First-principles data

zirconium cobalt phosphide (Zr$_{2}$CoP) [Amm2, orthorhombic] by r2SCAN → V/N 16.8 Å³ per atom
AgAsSe$_{3}$F$_{6}$ [C2/m, monoclinic], free carriers (electrons) by HSE06+SOC → thermoelectric power at room temperature and a carrier density of 1e+18 cm⁻³ -577 uV/K, thermoelectric power at room temperature and a carrier density of 1e+19 cm⁻³ -380 uV/K, thermoelectric power at room temperature and a carrier density of 1e+20 cm⁻³ -191 uV/K, thermoelectric power at room temperature and a carrier density of 1e+21 cm⁻³ -57 uV/K
SrGdMnCrO$_{6}$ [P2$_{1}$, monoclinic], (100) surface by r2SCAN+U → surface ionization potential 5.68 eV
CuAu-ordered Ga$_{2}$AsP [P-4m2, tetragonal] by r2SCAN → Fröhlich coupling constant α$_{h}$ 0.18, Frohlich parameter (electron) 0.17
copper sulfide (CuS$_{2}$) [Pnnm, orthorhombic], (010) surface, terminated by S over Cu by r2SCAN → outward displacement of the outermost S atoms relative to the slab centre 0.05 Å
Cmcm ZrGe2(010) on I-42m Ag2ZnSnS4(001) by r2SCAN+rVV10 → smallest cross-interface atomic separation 2.53 Å, dipole-induced potential shift at the interface -0.43 eV
Li$_{2}$MnAsO$_{6}$ [C2, monoclinic] by r2SCAN+U → magnetization 0.24 T, spin polarization of the density of states at the Fermi level 100 %
tetragonal GeO$_{2}$(100) deposited on Hg$_{3}$S$_{2}$Cl$_{2}$(100) by r2SCAN+rVV10 → W$_{sep}$ 0.44 J/m^2, smallest cross-interface atomic separation 2.43 Å, dipole-induced potential shift at the interface 0.71 eV
silver hafnium bromide (Ag$_{2}$HfBr$_{6}$) [P-31m, trigonal] by vdW-DF2 → compression modulus 15 GPa
Ta$_{3}$Fe intermetallic [Cmcm, orthorhombic] by PBEsol → V/N 15.7 Å³ per atom
RbFeP2O7 [P21/c] by r2SCAN+U → net magnetization 0.00 μB/atom
I4/mcm Cr5B3(001) on Pnnm NiSb2(010) by r2SCAN+rVV10 → W$_{sep}$ 3.42 J/m^2, smallest cross-interface atomic separation 2.48 Å, ΔΦ (Cr$_{5}$B$_{3}$ relative to NiSb$_{2}$) -0.32 eV
Bi$_{2}$GeSe$_{4}$ [R3m, rhombohedral], hole carriers by HSE06+SOC → (PF/τ)_max (300 K) 6.6 ×10¹⁰ W/(m K² s), (PF/τ)_max (600 K) 12 ×10¹⁰ W/(m K² s), (PF/τ)_max (900 K) 15 ×10¹⁰ W/(m K² s)
barium strontium gold oxide (BaSr$_{4}$Au$_{2}$O$_{8}$) [I4/mmm, tetragonal], O-site N, in the growth that favours it most by r2SCAN with HSE06 band edges → defect formation energy E^f for a mid-gap Fermi level 4.44 eV
ZrCu$_{3}$ intermetallic [Fm-3m, cubic] by r2SCAN → reflectivity (450 nm) 49 %, reflectivity (550 nm) 34 %, reflectivity (633 nm) 49 %, reflectivity (650 nm) 50 %
silver ruthenium fluoride (AgRuF$_{5}$) [C2/c, monoclinic] by r2SCAN and HSE06 → ε$_{s}$ 5.1
CsK$_{2}$Yb(PO$_{4}$)$_{2}$ [P-3m1, trigonal] by r2SCAN → formation energy from the elements -2.74 eV atom⁻¹
ScGeSbO$_{6}$ [P4$_{2}$nm, tetragonal] by r2SCAN → Kurtz–Perry effective second-harmonic generation coefficient d$_{KP}$ 0.56 pm/V, maximum SHG coefficient d for parallel pump and harmonic polarizations 0.68 pm/V, Miller's ratio 0.017 pm/V
Ca3Pt2Ge4 [C2/m] by r2SCAN → real part ε$_{1}$ of the complex permittivity for 633 nm light -2.6, imaginary part of the dielectric constant at a wavelength of 633 nm 16
AgPtAuO2 [P2/m] by r2SCAN → energy relative to the most stable decomposition products 45 meV per atom, N(E$_{F}$) 0.29 per eV per atom
gamma-MoC by PET-OMAD-S (machine-learned potential) → polycrystalline shear modulus in the Voigt-Reuss-Hill approximation 212.2 GPa, E$_{VRH}$ 522.5 GPa, elastic stiffness coefficient c$_{11}$ 560.4 GPa, elastic stiffness coefficient c$_{12}$ 168.4 GPa, elastic stiffness coefficient c$_{13}$ 181.0 GPa, elastic stiffness coefficient c$_{33}$ 761.0 GPa
rubidium indium bromide (Rb$_{2}$InBr$_{5}$) [P4/mmm, tetragonal] by PBEsol+D3(BJ) → formation energy from the elements -1.55 eV atom⁻¹
hexagonal SrNiO$_{3}$ by r2SCAN+U → ρ 5.44 g/cm3, energy relative to the most stable decomposition products 17 meV per atom
amorphous Se$_{0.378}$S$_{0.242}$Ge$_{0.15}$Si$_{0.14}$Sb$_{0.09}$ by r2SCAN+D3 (remark: a learned potential made the glass) → formation energy per atom (ΔE$_{f}$) -0.336 eV atom⁻¹